Computed values

Q: What does r2SCAN give for MgPd8Zn2 in C2/m?
A: The unit cell volume (Z = 2) is 324.1 Å³.

Task: estimate the r2SCAN+D4 result for ikunolite (Bi4S3).
Answer: unit cell volume (hexagonal axes) 606.3 Å³ and number of atoms in the cell 21

Task: estimate the rVV10 result for ZnIn2Cl4 in C2/m, #12.
Answer: unit cell volume 364.5 Å³ and number of atoms in the cell 14

Q: What does rigid-ion Morse (force field) give for GeSiO4 in Cmmm, #65?
A: The unit cell volume is 106.4 Å³, the number of atoms in the cell is 12 and the volume per atom is 8.868 Å³.

Task: estimate the r2SCAN result for Nb2Co5Ni in Cmmm, #65.
Answer: unit cell volume (Z = 2) 194.6 Å³

Q: What does r2SCANh give for Mg3CdZn4Si6As12S2 in R3?
A: The unit cell volume (hexagonal axes) is 1871 Å³ and the number of formula units Z is 3.

Q: What does SevenNet-0 (machine-learned potential) give for HfGeO4 in Pc?
A: The unit cell volume (12 atoms) is 128.8 Å³.

Q: What does r2SCAN give for Mg4HgSeTe4 in I-4 (remark: doubtful)?
A: The unit cell volume (20 atoms) is 647.4 Å³.

Q: What does r2SCAN give for In2O3 in P21/c?
A: The unit cell volume is 265.8 Å³ and the number of atoms in the cell is 20.

Q: What does r2SCAN+SOC give for Ga2Al3N3P2 in R3m, #160?
A: The unit cell volume (hexagonal axes, Z = 3) is 426.3 Å³ and the volume per atom is 14.21 Å³.

Q: What does PBEsol give for In2Ga2AlAs3Sb2 in Cm, #8?
A: The unit cell volume is 1088 Å³, the number of atoms in the cell is 40 and the volume per atom is 27.21 Å³.

Q: What does GFN1-xTB (tight binding) give for In4As3Sb in I-42m?
A: The unit cell volume (16 atoms) is 474.6 Å³ and the volume per atom is 29.67 Å³.

Q: What does r2SCAN give for La4InGa3 in R-3m, #166?
A: The unit cell volume (hexagonal axes) is 668.0 Å³, the number of formula units Z is 3 and the volume per atom is 27.83 Å³.

Task: estimate the r2SCAN result for YSc3O8 in Cm, #8.
Answer: unit cell volume (24 atoms) 267.4 Å³ and volume per atom 11.14 Å³

Q: What does Stillinger-Weber (force field) give for Cd3Hg3S5Te in P3m1, #156?
A: The unit cell volume is 315.7 Å³ and the number of atoms in the cell is 12.

Q: What does PBE0 give for Ca16CeSi7O32 in Pm, #6?
A: The unit cell volume is 790.2 Å³ and the number of formula units Z is 1.